Calculated properties

BiSeBr (space group P63mc) was studied in rVV10, where its lowest zone-center optical phonon frequency (negative if imaginary) equals 20.68 1/cm.

Within r2SCAN + spin-orbit coupling, electron transport in BiSbF8 (space group P21/m) is found to have a Seebeck coefficient at 600 K and a carrier concentration of 1e+18 cm⁻³ of -589 μV K⁻¹, a Seebeck coefficient at 600 K and a carrier concentration of 1e+19 cm⁻³ of -391 μV K⁻¹, a Seebeck coefficient at 600 K and a carrier concentration of 1e+20 cm⁻³ of -204 μV K⁻¹ and a Seebeck coefficient at 600 K and a carrier concentration of 1e+21 cm⁻³ of -69 μV K⁻¹.

Within r2SCAN+rVV10, K3Na2SnP3 (space group Cmce) is found to have an enthalpy of formation of -0.55 eV atom⁻¹.

NpCm2N4 (space group Pbam) was studied in r2SCAN shifted to the HSE06 gap, where its calculated onset–gap separation (E_onset − E_gap) equals 1.25 eV, its threshold energy for direct absorption of 10 per micrometer equals 2.47 eV, its α_direct at λ = 589 nm equals 1.4 per μm and its ideal solar cell efficiency for a 0.5 μm thick absorber with direct absorption only equals 7.0 %.

CaLa3Ir (space group P-1) was studied in r²SCAN, where its bulk modulus −V(∂P/∂V) equals 20.7 GPa.

Within r2SCAN + spin-orbit coupling, p-type carriers in GeSi2O6 (space group C2/c) is found to have a Seebeck coefficient at 600 K and a carrier concentration of 1e+18 cm⁻³ of 750 μV K⁻¹, a Seebeck coefficient at 600 K and a carrier concentration of 1e+19 cm⁻³ of 552 μV K⁻¹, a Seebeck coefficient at 600 K and a carrier concentration of 1e+20 cm⁻³ of 355 μV K⁻¹ and a Seebeck coefficient at 600 K and a carrier concentration of 1e+21 cm⁻³ of 174 μV K⁻¹.

MnFe5 (space group P2/m) was studied in MS-PBEl, where its total magnetic moment per atom equals 1.92 Bohr magnetons per atom.

CdZnGe (space group Cmcm) was studied in HISS (remark: doubtful: the cell's symmetry or starting geometry may have kept it from a lower structure), where its lowest zone-center optical phonon frequency (negative if imaginary) equals -60.89 1/cm.